Calculated properties

Q: What does PET-OMat-S (machine-learned potential) give for Cd7ZnSe8 (P3m1)?
A: The unit cell volume is 466.0 Å³ and the number of atoms in the cell is 16.

Task: estimate the r2SCAN result for monoclinic Ta2TiCN2 (Pm, monoclinic).
Answer: cell volume (Z = 1) 67.85 Å³ and volume per atom 11.31 Å³

Task: estimate the vdW-DF-cx result for monoclinic TaHf3Si3Ge (Pm, monoclinic).
Answer: unit-cell volume 134.4 Å³, number of atoms in the cell 8 and volume per atom 16.80 Å³

Q: What does PBEsol give for Y2AsPO8 (I-4m2)?
A: The unit-cell volume is 300.0 Å³ and the number of formula units Z is 2.

Q: What does PBEsol give for tetragonal MoPd2 intermetallic (I4/mmm, tetragonal)?
A: The volume of the unit cell is 88.85 Å³ and the number of atoms in the cell is 6.

Q: What does r2SCAN give for monoclinic strontium zinc iodide (Sr2ZnI6) (P2_1/c, monoclinic)?
A: The unit cell volume is 3437 Å³ and the number of formula units Z is 8.

Task: estimate the PBE result for orthorhombic titanium nickel arsenide (TiNiAs) (Pnma, orthorhombic).
Answer: unit-cell volume (Z = 4) 166.4 Å³

Q: What does r2SCAN give for CsBe2(BO3)F2 (R32)?
A: The unit cell volume (hexagonal axes, 27 atoms) is 367.7 Å³.

Q: What does HSE06 give for hexagonal strontium silver phosphide (SrAgP) (P6_3/mmc, hexagonal)?
A: The cell volume (Z = 2) is 140.5 Å³.

Task: estimate the r2SCAN result for tetragonal SrPt2B2C (I4/mmm, tetragonal).
Answer: cell volume V (12 atoms) 161.4 Å³

Q: What does r2SCAN give for La2Ni4AgP3 (P-4m2)?
A: The unit cell volume (Z = 1) is 160.3 Å³.

Task: estimate the PET-OMAD-S (machine-learned potential) result for orthorhombic CaInClBr2 (Cmcm, orthorhombic).
Answer: unit-cell volume (20 atoms) 596.1 Å³